Simulation summary

Ce1 Li4 Se8 Y3 (space group R3̄m, rhombohedral) was studied in r2SCAN, where its convex hull distance ΔE_hull equals 4 meV atom⁻¹, its cohesive energy per atom equals 4.63 eV per atom and its theoretical density equals 4.66 g/cc.
Bi6 Co1 Ir1 (space group C2/m, monoclinic) was studied in r²SCAN+rVV10, where its convex hull distance ΔE_hull equals 65 meV atom⁻¹, its cohesive energy per atom equals 3.44 eV per atom, its total DOS at the Fermi energy equals 0.04 per eV per atom, its theoretical density equals 11.45 g/cc and its SOC-corrected formation energy equals 0.099 eV per atom.
Within r2SCAN, B1 Se3 Tl1 (space group Cc, monoclinic) is found to have a convex hull distance ΔE_hull of 5 meV atom⁻¹, a cohesive energy per atom of 3.47 eV per atom, a theoretical density of 5.97 g/cc and a SOC-corrected formation energy of -0.266 eV per atom.
Ca1 O20 P7 Y1 (space group C2/c, monoclinic) was studied in r2SCAN, where its convex hull distance ΔE_hull equals 3 meV atom⁻¹, its cohesive energy per atom equals 5.58 eV per atom and its theoretical density equals 2.52 g/cc.
Within r²SCAN+rVV10, Br1 Cl5 Cs2 Si1 (space group I4mm, tetragonal) is found to have a convex hull distance ΔE_hull of 15 meV atom⁻¹, a cohesive energy per atom of 3.41 eV per atom and a theoretical density of 3.47 g/cc.
Hg1 Li2 Se4 Sn1 (space group I4̄2m, tetragonal) was studied in r²SCAN+rVV10, where its convex hull distance ΔE_hull equals 0.0 meV atom⁻¹, its cohesive energy per atom equals 3.07 eV per atom, its theoretical density equals 5.24 g/cc and its SOC-corrected formation energy equals -0.788 eV per atom. Experiment gives Hg1 Li2 Se4 Sn1 (Pmn21) a density of 5.219 g/cm³ (single crystal, calculated from X-ray cell).
Within r²SCAN+rVV10, Bi2 Cd1 Mg1 Rb2 (space group P4̄m2, tetragonal) is found to have a convex hull distance ΔE_hull of 0.0 meV atom⁻¹, a cohesive energy per atom of 2.17 eV per atom, a theoretical density of 5.71 g/cc and a SOC-corrected formation energy of -0.506 eV per atom.
EuBi3O4Cl4 (space group Pmm2) was studied in r²SCAN+rVV10, where its convex hull distance ΔE_hull equals 0.0 meV atom⁻¹, its cohesive energy per atom equals 4.11 eV per atom, its theoretical density equals 7.43 g/cc and its SOC-corrected formation energy equals -1.774 eV per atom.
Within r²SCAN+rVV10, Ba1 Cl2 Cs2 I2 (space group I4/mmm, tetragonal) is found to have a convex hull distance ΔE_hull of 97 meV atom⁻¹, a cohesive energy per atom of 3.56 eV per atom, a theoretical density of 3.61 g/cc and a SOC-corrected formation energy of -2.224 eV per atom.
Within r²SCAN+rVV10, Br4 Li1 Tl3 (space group Pmn2₁, orthorhombic) is found to have a convex hull distance ΔE_hull of 95 meV atom⁻¹, a cohesive energy per atom of 2.88 eV per atom, a theoretical density of 5.51 g/cc and a SOC-corrected formation energy of -0.994 eV per atom.
Within r2SCAN, Ba3 Ge1 O5 (space group P4/ncc, tetragonal) is found to have a convex hull distance ΔE_hull of 0.0 meV atom⁻¹, a cohesive energy per atom of 5.43 eV per atom and a theoretical density of 5.96 g/cc. As measured, Ba3 Ge1 O5 (tetragonal) has a density of 5.79 g/cm³.
Within r2SCAN, In1 Mn1 S3 Sc1 (space group Pnma, orthorhombic) is found to have a convex hull distance ΔE_hull of 79 meV atom⁻¹, a cohesive energy per atom of 4.42 eV per atom and a theoretical density of 4.05 g/cc.